Computed values

* V₂Ta₂C₃ [No. 12]: r2SCAN heat capacity at constant volume (50 K) 17.5 J/(mol K), heat capacity at constant volume (100 K) 52.5 J/(mol K), heat capacity at constant volume (200 K) 97.3 J/(mol K), heat capacity at constant volume (298 K) 125.3 J/(mol K), heat capacity at constant volume (600 K) 158.2 J/(mol K), heat capacity at constant volume (1000 K) 168.7 J/(mol K)
* Mn₆TmGe₆ [No. 191]: r2SCAN energy above the convex hull 11 meV per atom, N(EF) 0.24 per eV per atom, unrenormalized Sommerfeld coefficient γ0 7.4 mJ/(mol K²), crystal density 8.28 g/cc, total magnetic moment without the 4f contribution 0.00 μB per formula unit
* Ru₂CrNb₃ [No. 65]: r2SCAN energy above the convex hull 42 meV per atom, atomization energy per atom 6.09 eV per atom, N(EF) 0.48 per eV per atom, unrenormalized Sommerfeld coefficient γ0 6.72 mJ/(mol K²), crystal density 9.59 g/cc
* barium yttrium tantalate (Ba₂YTaO₆) [No. 87]: r2SCAN, harmonic, at constant volume harmonic heat capacity CV at 298 K (r2SCAN) 208 J/(mol K)
* Cs5GeAs3 [Pnma]: r2SCAN+rVV10 entropy of lattice vibrations at 50 K 117.9 J/(mol K), entropy of lattice vibrations at 100 K 236.7 J/(mol K), entropy of lattice vibrations at 200 K 378.0 J/(mol K), entropy of lattice vibrations at 298 K 464.4 J/(mol K), entropy of lattice vibrations at 600 K 620.1 J/(mol K), entropy of lattice vibrations at 1000 K 734.4 J/(mol K)
* NbPt2SSe5 [P3m1]: PBEsol+DMFT Sommerfeld coefficient 8.100 mJ/(mol K²)
* Pd₃S₄ [No. 227]: r2SCAN energy above the convex hull 89 meV per atom, atomization energy per atom 3.77 eV per atom, N(EF) 0.28 per eV per atom, unrenormalized Sommerfeld coefficient γ0 4.55 mJ/(mol K²), crystal density 5.87 g/cc
* Fe6Pd5Au [Immm]: r2SCAN energy above the convex hull 29 meV per atom, atomization energy per atom 4.42 eV per atom, N(EF) 0.58 per eV per atom, unrenormalized Sommerfeld coefficient γ0 16.4 mJ/(mol K²), crystal density 10.6 g/cc, formation energy per atom including spin-orbit coupling -0.094 eV per atom